Calculated properties

Compound & Symmetry & Method & Remark & Result \\
\hline
Cs2WBr6 & Fm-3m & vdW-DF-cx & - & net moment per formula unit 2.00 μB \\
cesium potassium gold sulfide (CsKAu2S4) & P4/mbm, tetragonal & DFT (r2SCAN) & - & net magnetic moment per formula unit 0.00 μB \\
rubidium iron molybdate & P-3, trigonal & r2SCAN+U & - & magnetic moment 0.00 μB/formula unit \\
aluminum bismuth iron oxide (AlBi2FeO6) & C2/m, monoclinic & DFT (r2SCAN) & other calculations of this phase find no net moment & magnetic moment 2.50 μB/formula unit \\
PClF2 & P21/m, monoclinic & DFT (r2SCAN) & - & total magnetic moment 0.00 μB per formula unit \\
Ni4Sn3 & Pm & DFT (r2SCAN) & - & magnetic moment 0.00 μB/formula unit \\
In2B3 & P21/m & DFT (r2SCAN) & - & magnetic moment per formula unit 0.00 μB \\
lithium copper fluoride (Li2Cu3F6) & C2/m, monoclinic & DFT-PBEsol & another spin order may be lower & net magnetic moment 0.97 μB per formula unit \\
Sr2CoRuO6 & C2/m & DFT (r2SCAN) & - & magnetic moment 0.00 μB/formula unit \\
YPt4Ga6 intermetallic & P-6m2, hexagonal & DFT (r2SCAN) & - & net moment per formula unit 0.00 μB \\
manganese niobium nitride (MnNb2N3) & P63/mmc, hexagonal & DFT (r2SCAN) & - & net magnetic moment 0.00 μB/formula unit \\
VHBr4 & C2/c & r2SCAN+U+rVV10 & - & total spin moment 2.00 μB per formula unit \\
gallium ferrite & P63/mmc, hexagonal & hybrid DFT (HSE06) & other calculations of this phase find no net moment & net magnetic moment per formula unit 5.0 μB \\
barium neodymium bismuth oxide (Ba2NdBiO6) & C2/m, monoclinic & r2SCANh & 4f moments left out & net moment 0.00 μB per formula unit \\
Mn2CoAl3 intermetallic & P4/mmm, tetragonal & r2SCAN-L & other calculations of this phase find no net moment & magnetic moment per formula unit 4.68 μB \\
manganese aluminum boride (Mn5Al2B2) & Cmce, orthorhombic & DFT (r2SCAN) & - & total magnetic moment 0.00 μB/formula unit \\